Calculated properties

Na2W2O7 (Cmc21) by DFT (r2SCAN) -> formation enthalpy -2.33 eV atom⁻¹ [experiment: Na2W2O7 (Cmce): formation enthalpy -2485 kJ/mol]
C18H10Cl2O2S2 (P-1), -0.75% uniaxial strain along [100] by r2SCAN+D3(BJ) -> ΔE vs. the undeformed cell 0.065 meV per atom, applied uniaxial stress (σ > 0 for tension) -0.116 GPa
AgLaCaTeSe2 (Cmcm, No. 63) by r2SCAN+rVV10 -> selenium electric field gradient (V_zz) 11.7 ×10²¹ V/m², Se quadrupolar asymmetry parameter η_Q 0.17
zircon-type HfSiO4, vacancy on the Hf sublattice next to a vacancy on the O sublattice by DFT (r2SCAN) (remark: the host may rearrange around v_Hf–v_O(+2)) -> (2+/0) CTL above the VBM 0.28 eV